HgZn3Te4 in Pmn21 | DFT-r2SCAN | formation enthalpy: -0.47 eV per atom
Sc2Fe4Cd2Cu8Sb2O21 in P1, triclinic | r²SCAN+U | formation enthalpy: -1.57 eV per atom
platinum digermanide in Fm-3m, cubic | PET-OMAD-S (machine-learned potential) | formation enthalpy: -0.36 eV per atom
MoNbS4 in P-6m2, hexagonal | rev-vdW-DF2 | formation enthalpy: -1.03 eV per atom
Bi3ZnBa in Pmn2_1, orthorhombic | r²SCAN+rVV10 | formation enthalpy: -0.40 eV per atom
Zn2Pt4ScYSr2 in C222, orthorhombic | OFR2 (remark: doubtful: it includes the strain energy of another functional's geometry) | formation enthalpy: -0.88 eV per atom
Rh3PtAg3O8 in C2/m, monoclinic | DFT-r2SCAN | formation enthalpy: -0.65 eV per atom
MoTi5 in P6/mmm, hexagonal | MACE-MPA-0 (machine-learned potential) | formation enthalpy: 0.08 eV per atom